Computed values

Task: estimate the optB88-vdW result for hexagonal HfMoN2 in #187.
Answer: unit cell volume 50.82 Å³ and number of formula units Z 1

Q: What does DFT (r2SCAN) give for orthorhombic WPt3 in #59?
A: The unit cell volume (8 atoms) is 121.8 Å³.

Task: estimate the r2SCAN+rVV10 result for rocksalt barium monosulfide in #225.
Answer: unit cell volume 261.2 Å³ and number of atoms in the cell 8

Q: What does DFT-PBE give for tetragonal SnSiGe2 in #115?
A: The unit cell volume is 102.6 Å³ and the number of formula units Z is 1.

Task: estimate the DFT (r2SCAN) result for In2GaSb3 in P3m1.
Answer: unit cell volume (6 atoms) 198.8 Å³ and volume per atom 33.13 Å³

Q: What does PET-OMat-S (machine-learned potential) give for tetragonal V5Cr4Ni in #123?
A: The unit cell volume is 123.6 Å³ and the number of atoms in the cell is 10.

Q: What does DFT (r2SCAN) give for trigonal Ir3Si2 in #164?
A: The unit cell volume is 70.55 Å³ and the number of atoms in the cell is 5.

Task: estimate the PET-OMAD-S (machine-learned potential) result for tetragonal Pd3Zn in #139.
Answer: unit cell volume (Z = 2) 113.5 Å³